Li₃MnNb₄O₁₂ in P1, No. 1 by PBEsol+DMFT at 600 K, paramagnetic -> instantaneous on-site magnetic moment m_inst (DMFT) 4.821 μ_B, DMFT persistent local moment 4.80 μ_B, band gap of the paramagnetic state from DMFT 0.0 eV